Crystal, Symmetry, Theory, Remark, Result
TmRhIn, "P-62m, #189", r2SCAN, has imaginary modes, most imaginary phonon frequency -40 cm-1; max. phonon frequency 204 cm-1
K2Mg2Be3F12, P213, r2SCAN, has imaginary modes, most imaginary phonon frequency -22 cm-1; max. phonon frequency 940 cm-1; highest long-wavelength LO phonon frequency ωLO 938 cm-1
BiTeS, C2/m, r²SCAN+rVV10, has imaginary modes, most imaginary phonon frequency -18 cm-1
Li4FeSnO6, "C2, #5", r²SCAN+U, has imaginary modes, most imaginary phonon frequency -183 cm-1; max. phonon frequency 675 cm-1; highest long-wavelength LO phonon frequency ωLO 675 cm-1
Ga2(SO4)(TeO3)(OH)2, "P21/m, #11", r²SCAN+rVV10, has imaginary modes, most imaginary phonon frequency -37 cm-1; max. phonon frequency 3699 cm-1; highest long-wavelength LO phonon frequency ωLO 3699 cm-1
La3Ru8B6, "Fmmm, #69", r2SCAN, has imaginary modes, most imaginary phonon frequency -37 cm-1; max. phonon frequency 663 cm-1